Computed values

[r2SCAN with HSE06 band edges] Y₂MoO₃(SeO₃)₃ [P-1], yttrium self-interstitial (Yᵢ), under the most favorable growth conditions for the defect: energy of defect formation with the Fermi level at the gap centre = 4.44 eV
[r2SCAN with HSE06 band edges] ErMoO₄F [P2₁/c], substitutional sulfur impurity at the fluorine site (S_{F}), under the most favorable growth conditions for the defect (remark: further charges may be stable): energy of defect formation with the Fermi level at the gap centre = 2.11 eV
[r2SCAN with HSE06 band edges] Ag₃AuSeS [I2₁3], substitutional cobalt impurity at the silver site (Co_{Ag}), 12b site (0.37, 0, 0.25), under growth conditions most favorable to the defect (remark: further charges may be stable): energy of defect formation with the Fermi level at the gap centre = 1.09 eV
[r2SCAN with HSE06 band edges] zinc beryllium telluride (ZnBe₃Te₄) [P-43m], zinc vacancy defect (Vac_{Zn}), under the most favorable growth conditions for the defect (remark: further charges may be stable): energy of defect formation with the Fermi level at the gap centre = 0.26 eV
[r2SCAN+rVV10 with HSE06 band edges] sulvanite-type copper tantalum telluride, substitutional iron impurity at the tantalum site (Fe_{Ta}), under the most favorable growth conditions for the defect: energy of defect formation with the Fermi level at the gap centre = 0.35 eV
[r2SCAN with HSE06 band edges] BaAg2MgV2O8 [P-3], Ho on Ag's site, in equilibrium with the phases into which the crystal would decompose (remark: further charges may be stable): energy of defect formation with the Fermi level at the gap centre = 2.97 eV
[r2SCAN+rVV10 with HSE06 band edges] C₆H₁₁N₃ [C2/c], hydrogen vacancy defect (Vac_{H}), 8f position, fractional coordinates 0.25, 0.42, 0.23, with the compound's decomposition products as reservoirs: energy of defect formation with the Fermi level at the gap centre = 1.34 eV
[r2SCAN+rVV10 with HSE06 band edges] CaSn2F6 [P-1], Sn on Ca's site, in the growth that favours it most (remark: further charges may be stable): energy of defect formation with the Fermi level at the gap centre = 0.42 eV
[r2SCAN+rVV10 with HSE06 band edges] ordered MgBr₀.₅Cl₁.₅ [R-3m], chlorine-on-bromine antisite (Cl_{Br}), under the most favorable growth conditions for the defect: energy of defect formation with the Fermi level at the gap centre = 0.01 eV
[r2SCAN with HSE06 band edges] monoclinic tungsten trioxide [P2₁/c], lithium interstitial (Liᵢ), under the most favorable growth conditions for the defect: energy of defect formation with the Fermi level at the gap centre = -1.21 eV
[r2SCAN with HSE06 band edges] magnesium tungsten oxide (Mg₃WO₆) [R-3], substitutional nitrogen impurity at the oxygen site (N_{O}), 18f position, fractional coordinates 0.02, 0.19, 0.89, synthesis conditions most favouring the defect (remark: further charges may be stable): energy of defect formation with the Fermi level at the gap centre = 2.43 eV
[r2SCAN with HSE06 band edges] potassium sodium sulfide (KNaS) [Pnma], sodium-on-potassium antisite (Na_{K}), under the most favorable growth conditions for the defect: energy of defect formation with the Fermi level at the gap centre = 0.20 eV